Q: What does r2SCAN+rVV10 give for Ag3 Se4 V1 (P-43m, no. 215)?
A: The nearest neighbours (V–Se) is 2.39 Å and the nearest neighbours (Ag–Se) is 2.56 Å.

Q: What does DFT (r2SCAN) give for Fr1 H4 K1 (P1, no. 1)?
A: The nearest neighbours (H–H) is 0.76 Å, the nearest neighbours (K–H) is 2.61 Å and the nearest neighbours (Fr–H) is 3.10 Å.

Task: estimate the DFT (r2SCAN) result for Cu11Al9 (C2/m).
Answer: nearest neighbours (Cu–Al) 2.39 Å and nearest neighbours (Cu–Cu) 2.39 Å

Task: estimate the DFT (r2SCAN) result for Lu1 N7 Si4 Sr1 (P6<sub>3</sub>mc, no. 186).
Answer: nearest neighbours (Si–N) 1.70 Å, nearest neighbours (Lu–N) 2.26 Å and nearest neighbours (Sr–N) 2.93 Å

Q: What does r2SCAN+rVV10 give for RbSe3S (P-1)?
A: The nearest neighbours (Se–S) is 2.09 Å, the nearest neighbours (Se–Se) is 2.31 Å and the nearest neighbours (Rb–Se) is 3.43 Å.

Task: estimate the r2SCAN+rVV10 result for At1 Ca1 F1 (P4/nmm, no. 129).
Answer: nearest neighbours (Ca–F) 2.36 Å and nearest neighbours (Ca–At) 3.36 Å

Q: What does DFT (r2SCAN) give for Cs2RbNpO5 (Immm)?
A: The nearest neighbours (Np–O) is 1.95 Å, the nearest neighbours (Cs–O) is 3.02 Å and the nearest neighbours (Rb–O) is 3.19 Å.

Q: What does DFT (r2SCAN) give for Si4 Y3 (Cmcm, no. 63)?
A: The nearest neighbours (Si–Si) is 2.44 Å and the nearest neighbours (Y–Si) is 2.92 Å.

Task: estimate the r2SCAN+rVV10 result for As1 Br2 Se4 Tl5 (Amm2, no. 38).
Answer: nearest neighbours (As–Se) 2.32 Å, nearest neighbours (Tl–Se) 3.05 Å and nearest neighbours (Tl–Br) 3.12 Å

Q: What does r2SCAN+rVV10 give for Au2 K2 Se3 (C2/c, no. 15)?
A: The nearest neighbours (Au–Se) is 2.42 Å and the nearest neighbours (K–Se) is 3.33 Å.

Q: What does r2SCAN+rVV10 give for Rb4SnSiSe6 (P1)?
A: The nearest neighbours (Si–Se) is 2.23 Å, the nearest neighbours (Sn–Se) is 2.46 Å and the nearest neighbours (Rb–Se) is 3.34 Å.

Task: estimate the r2SCAN+rVV10 result for Cd1 F8 O2 V2 (P-1, no. 2).
Answer: nearest neighbours (V–O) 1.55 Å, nearest neighbours (V–F) 1.81 Å and nearest neighbours (Cd–F) 2.23 Å